Computed values

According to DFT-r2SCAN, ThCu4Al8 in I4/mmm, no. 139 (remark: metallic, and in good metals electrons carry most of the heat) has a bulk/shear modulus ratio of 1.86, a longitudinal sound velocity of 5.82 km/s, a shear wave velocity of 3.26 km/s, a mean sound velocity vm of 3.63 km/s, a Debye temperature of 434 K and a minimal lattice thermal conductivity (k_min) of 1.1 W/(m K).

According to DFT-r2SCAN, K3Ir2H9 in P63/mmc has an average volume of potassium atoms by Bader partitioning of 21.7 Å³, an average volume of iridium atoms by Bader partitioning of 21.5 Å³ and an average volume of hydrogen atoms by Bader partitioning of 10.0 Å³.

According to r2SCAN+rVV10, a random alloy of Ga0.489Al0.511Sb in F-43m has a mixing energy of 3.6 meV/atom, a regular-solution interaction parameter of 0.029 eV per shared site, a mass density of 4.88 g/cm3 and an excess volume over the linear Vegard interpolation between end members of 0.0 %.

According to DFT-r2SCAN, ScPd6Al5 in Cmmm has a product of resistivity and electron mean free path along the least favourable axis of 13.1 ×10⁻¹⁶ Ω m².

According to DFT-HSE06, the (110) surface of Ca2YAg in P4mm (5.2 Å film) (remark: doubtful: it includes the strain energy of another functional's geometry) has an E_surf of 0.60 J/m².

At the r2SCAN+U level, La2ScTiO6 in P2_1/c, no. 14 shows a net magnetic moment μ of 0.10 μB/atom.

According to r2SCAN+rVV10 with HSE06 band edges, S vacancy in K2AgSbS4 in Pnn2 (site 4c at 0.22 0.58 0.64, in the growth that favours it most) (remark: further charges may be stable) has a formation energy at the VBM for charge state 0 of 0.69 eV.

According to DFT-r2SCAN, NaInCr4S8 in F-43m, no. 216 has an average volume of sodium atoms by Bader partitioning of 8.9 Å³, an average volume of indium atoms by Bader partitioning of 19.7 Å³, an average volume of chromium atoms by Bader partitioning of 10.0 Å³ and an average volume of sulfur atoms by Bader partitioning of 25.9 Å³.